Simulation summary

r2SCAN run on Sc₃Mg₂Zn₂ (#12) finished: average atomic basin volume of scandium from Bader analysis = 15.9 Å3, average atomic basin volume of magnesium from Bader analysis = 14.9 Å3, average atomic basin volume of zinc from Bader analysis = 32.4 Å3
r2SCAN+U+rVV10 run on MnFe₂I₆Br₂ (#147) finished: average atomic basin volume of manganese from Bader analysis = 13.6 Å3, average atomic basin volume of iron from Bader analysis = 13.9 Å3, average atomic basin volume of iodine from Bader analysis = 45.6 Å3, average atomic basin volume of bromine from Bader analysis = 41.7 Å3
r2SCAN run on Ni₄RhCu₄ (#139) finished: average atomic basin volume of nickel from Bader analysis = 11.0 Å3, average atomic basin volume of rhodium from Bader analysis = 14.5 Å3, average atomic basin volume of copper from Bader analysis = 10.9 Å3
r2SCAN run on Y₂Pt₃Ge (#166) finished: average atomic basin volume of yttrium from Bader analysis = 14.6 Å3, average atomic basin volume of platinum from Bader analysis = 21.8 Å3, average atomic basin volume of germanium from Bader analysis = 16.1 Å3
r2SCAN run on Ba₂Pd₆P₃ (#189) finished: average atomic basin volume of barium from Bader analysis = 23.7 Å3, average atomic basin volume of palladium from Bader analysis = 18.9 Å3, average atomic basin volume of phosphorus from Bader analysis = 18.9 Å3
r2SCAN run on Y₆PtZn₅ (#65) finished: average atomic basin volume of yttrium from Bader analysis = 16.9 Å3, average atomic basin volume of platinum from Bader analysis = 33.3 Å3, average atomic basin volume of zinc from Bader analysis = 26.5 Å3
r2SCAN run on Ca3Bi2O7 (Cmc21) finished: average atomic basin volume of calcium from Bader analysis = 12.5 Å3, average atomic basin volume of bismuth from Bader analysis = 15.1 Å3, average atomic basin volume of oxygen from Bader analysis = 15.6 Å3
r2SCAN run on Ca₂Sc₄P₃O₂ (#139) finished: average atomic basin volume of calcium from Bader analysis = 14.1 Å3, average atomic basin volume of scandium from Bader analysis = 10.7 Å3, average atomic basin volume of phosphorus from Bader analysis = 33.1 Å3, average atomic basin volume of oxygen from Bader analysis = 13.1 Å3